r²SCAN predicts that SrAuGa2Sn [Imm2] has a spectral width of the hyperbolic regime of 0.00 eV and an interband ε2 averaged over 800–2500 nm of 37.

r²SCAN predicts that Ag3Ga5Sr2 [P-4m2, no. 115] has a spectral width of the hyperbolic regime of 0.00 eV and an interband ε2 averaged over 800–2500 nm of 33.

r²SCAN+rVV10 gives BaCu [R-3m, no. 166] a spectral width of the hyperbolic regime of 0.00 eV and an interband ε2 averaged over 800–2500 nm of 26.

r²SCAN predicts that Ti4PdZn [P4/mmm] has a spectral width of the hyperbolic regime of 0.00 eV and an interband ε2 averaged over 800–2500 nm of 35.

r²SCAN predicts that Y4MgRuCu2 [R-3m] has a spectral width of the hyperbolic regime of 0.00 eV and an interband ε2 averaged over 800–2500 nm of 28.

r²SCAN gives MgNi2 [P6_3/mmc, no. 194] a spectral width of the hyperbolic regime of 0.00 eV and an interband ε2 averaged over 800–2500 nm of 44.

r²SCAN gives Y2NiAg3 [Pmm2] a spectral width of the hyperbolic regime of 0.00 eV and an interband ε2 averaged over 800–2500 nm of 37.

r²SCAN predicts that ZnGa [Cmcm] has a spectral width of the hyperbolic regime of 0.00 eV and an interband ε2 averaged over 800–2500 nm of 72.

r²SCAN+rVV10 predicts that Al2Br8Rb [C2/m, no. 12] has a spectral width of the hyperbolic regime of 1.67 eV and an interband ε2 averaged over 800–2500 nm of 0.46.

r²SCAN gives FePd2Zr6 [P-62m, no. 189] a spectral width of the hyperbolic regime of 0.00 eV and an interband ε2 averaged over 800–2500 nm of 59.

r²SCAN gives SrZn3 [Pnma] a spectral width of the hyperbolic regime of 0.00 eV and an interband ε2 averaged over 800–2500 nm of 50.

r²SCAN predicts that Mg6Ni6Y [Immm, no. 71] has a spectral width of the hyperbolic regime of 0.00 eV and an interband ε2 averaged over 800–2500 nm of 41.